Calculated properties

Task: estimate the r²SCAN+D3(BJ) result for the ruthenium tungsten oxide RuW3O8 (space group Immm, No. 71).
Answer: cell volume V (24 atoms) 262.6 Å³